First-principles data

ScCsO2 (I-42d), temperature: 300; self-consistent phonons (a learned potential corrected by PBEsol, on DFT's structure as the potential relaxed it when warm); SCPH static-limit frequency of the lowest superlattice phonon at 300 K with a potential corrected to the PBEsol level -21 cm^-1; static SCPH frequency of the lowest cell-doubling mode at 300 K with a PBEsol-corrected potential -21 cm^-1; static frequency ω of the lowest-lying q = 0 optical phonon at T = 300 K by SCPH on a PBEsol-corrected potential 51 cm^-1; lowest static ω_opt(Γ) if that mode is polar (SCPH, 300 K, PBEsol-corrected potential) 51 cm^-1; σ^A(300 K) from SCPH with the geometry optimized by a PBEsol-corrected ML potential 0.25; atomic volume at 300 K from SCPH with a PBEsol-corrected machine-learning potential 20.48 Å^3/atom
Heusler InPt2Sc, temperature: 300; self-consistent phonons (a learned potential corrected by PBEsol, on DFT's structure as the potential relaxed it when warm); SCPH static-limit frequency of the lowest superlattice phonon at 300 K with a potential corrected to the PBEsol level -16 cm^-1; static SCPH frequency of the lowest cell-doubling mode at 300 K with a PBEsol-corrected potential 39 cm^-1; static frequency ω of the lowest-lying q = 0 optical phonon at T = 300 K by SCPH on a PBEsol-corrected potential 76 cm^-1; σ^A (300 K, SCPH, PBEsol-corrected MLIP) 0.41; atomic volume at 300 K from SCPH with a PBEsol-corrected machine-learning potential 17.40 Å^3/atom; dynamical stabilization temperature (SCPH, PBEsol-corrected potential) 850 K
sodium azide (NaN3) (P6_3/mmc), temperature: 300; self-consistent phonons (a learned potential corrected by PBEsol, on DFT's structure as the potential relaxed it when warm); SCPH static-limit frequency of the lowest superlattice phonon at 300 K with a potential corrected to the PBEsol level -14 cm^-1; static SCPH frequency of the lowest cell-doubling mode at 300 K with a PBEsol-corrected potential -14 cm^-1; static frequency ω of the lowest-lying q = 0 optical phonon at T = 300 K by SCPH on a PBEsol-corrected potential 21 cm^-1; σ^A(300 K) from SCPH with the geometry optimized by a PBEsol-corrected ML potential 0.29; atomic volume at 300 K from SCPH with a PBEsol-corrected machine-learning potential 15.14 Å^3/atom; vibrational free energy at 300 K (SCPH, PBEsol-corrected ML potential) 57.8 meV/atom
ScZrN2 (P4/mmm), temperature: 300; self-consistent phonons (a learned potential corrected by PBEsol, on DFT's structure as the potential relaxed it when warm); SCPH static-limit frequency of the lowest superlattice phonon at 300 K with a potential corrected to the PBEsol level 122 cm^-1; static SCPH frequency of the lowest cell-doubling mode at 300 K with a PBEsol-corrected potential 146 cm^-1; static frequency ω of the lowest-lying q = 0 optical phonon at T = 300 K by SCPH on a PBEsol-corrected potential 244 cm^-1; σ^A (300 K, SCPH, PBEsol-corrected MLIP) 0.15; atomic volume at 300 K from SCPH with a PBEsol-corrected machine-learning potential 11.55 Å^3/atom; vibrational free energy at 300 K (SCPH, PBEsol-corrected ML potential) 47.8 meV/atom
Rb2KCoF6 (Fm-3m), temperature: 300; self-consistent phonons (a learned potential corrected by PBEsol, on DFT's structure as the potential relaxed it when warm); SCPH static-limit frequency of the lowest superlattice phonon at 300 K with a potential corrected to the PBEsol level 32 cm^-1; static SCPH frequency of the lowest cell-doubling mode at 300 K with a PBEsol-corrected potential 48 cm^-1; static frequency ω of the lowest-lying q = 0 optical phonon at T = 300 K by SCPH on a PBEsol-corrected potential 47 cm^-1; σ^A (300 K, SCPH, PBEsol-corrected MLIP) 0.28; atomic volume at 300 K from SCPH with a PBEsol-corrected machine-learning potential 16.62 Å^3/atom; vibrational free energy at 300 K (SCPH, PBEsol-corrected ML potential) -10.3 meV/atom